DFT results

## Mn2Se6V (C2/m)
r2SCAN+rVV10 results
hull distance: 17 meV/atom
atomisation energy per atom: 3.84 eV per atom
DOS(EF): 0.34 per eV per atom
band-structure Sommerfeld coefficient γ_band: 7.20 mJ/(mol K²)
density ρ: 5.47 g/cm^3

## CrLi2S4Ti (P2/m)
r2SCAN meta-GGA results
hull distance: 30 meV/atom
atomisation energy per atom: 4.33 eV per atom
DOS(EF): 0.32 per eV per atom
band-structure Sommerfeld coefficient γ_band: 6.08 mJ/(mol K²)
density ρ: 3.14 g/cm^3

## thulium dihydride (TmH2) (Fm-3m)
r2SCAN meta-GGA results
hull distance: 0.0 meV/atom
DOS(EF): 0.19 per eV per atom
band-structure Sommerfeld coefficient γ_band: 1.35 mJ/(mol K²)
density ρ: 8.77 g/cm^3
experiment: density 8.61 g/cm³ (fluorite)

## La7AsS5 (Cmcm)
r2SCAN+rVV10 results
hull distance: 49 meV/atom
atomisation energy per atom: 5.84 eV per atom
DOS(EF): 0.50 per eV per atom
band-structure Sommerfeld coefficient γ_band: 15.5 mJ/(mol K²)
density ρ: 5.82 g/cm^3